| compound | space group | theory | remark | net moment [μB/formula unit] |
|---|---|---|---|---|
| Gd2Ru2Al | Cmce | r²SCAN | - | 14.18 |
| Co$_4$VGeO$_8$ | P1 | PBE+U | another spin order may be lower | 13.01 |
| copper vanadium oxide (CuV$_2$O$_6$) | I4$_1$22 | r²SCAN | - | 1.00 |
| cesium cobalt zinc chloride (Cs$_6$CoZnCl$_{10}$) | I-42m | revPBE | another spin order may be lower | 3.00 |
| palladium vanadium oxide (PdV$_2$O$_6$) | C2/c | r²SCANh | - | 0.00 |
| lithium manganese silver antimonide (LiMn$_2$AgSb$_2$) | P4$_2$22 | r²SCAN | - | 0.00 |
| lanthanum osmium silicide (LaOsSi) | P4/nmm | r²SCAN+rVV10 | - | 0.00 |
| AlZrMoS5 | I-4m2 | r²SCAN+rVV10 | the magnetic order is undecided | 0.19 |
| magnesium zinc sulfide (Mg$_2$ZnS$_3$) | Cc | r²SCAN+rVV10 | - | 0.00 |
| CrGaSe3 | P21/m | LDA | other calculations of this phase find no net moment | 3.0 |
| copper vanadium oxide (CuV$_5$O$_{12}$) | C2 | r²SCAN+U | - | 2.00 |
| Ta-V-W compound TaVW | Imma | r²SCAN+rVV10 | - | 0.00 |
| Fe-Ru-In-Ga compound Fe$_2$Ru$_4$InGa | P4/mmm | MGGAC | another spin order may be lower | 7.11 |
| Li$_3$AgZn$_2$Ge$_2$O$_8$ | P-4 | r²SCAN | - | 0.00 |
| Fe-Co-Mn compound Fe$_2$CoMn$_3$ | P2/m | AM05 | - | 0.00 |
| Hf-Bi compound HfBi | P4/nmm | r²SCAN+D4 | - | 0.00 |